At the r2SCAN level, ordered Ga0.25Al0.75N in P-43m shows a first-neighbor distance r(Al–N) of 1.89 angstrom and a first-neighbor distance r(Ga–N) of 1.95 angstrom.

At the r2SCAN with HSE06 band edges level, Se vacancy in Sr2Zn2O2SeS in P3m1 shows an emission FWHM at 300 K for hole capture in charge state +1 of 0.57 eV.

According to r2SCAN+U, Ag5Cr2F12 in P-1 has a largest local moment of 2.31 μ_B, a saturation magnetic polarisation Js of 0.22 T, a modulus of the electron spin polarization P(EF) of 100 % and an energy by which FM order is favored over the best competing order of 18 meV per magnetic atom.

At the r2SCAN+rVV10 level, C16H12Mn3N2O16 in P-1 shows a net magnetization of 0.00 μB/atom.

According to PBEsol, MnCo3Ga2 in P2/m has a volume of 11.3 Å³ per atom.

According to r2SCAN, Ce6PuMg2 in C2/m has a ΔHf of -0.08 eV atom⁻¹.

According to r2SCAN+rVV10, orthorhombic Sr2Nb2O7(010) with a cubic MgAl2O4(110) overlayer has a W_sep of 1.23 J m-2, a shortest interatomic distance across the interface of 1.86 angstrom and an interfacial dipole energy of 0.928 eV.

At the r2SCAN+rVV10 with HSE06 band edges level, tetragonal PrOBr(001) with a cubic GeTe(100) overlayer (remark: 4f levels left out) shows a valence band offset of the film with respect to the substrate of 3.50 eV and a conduction band offset of the film with respect to the substrate of -1.60 eV.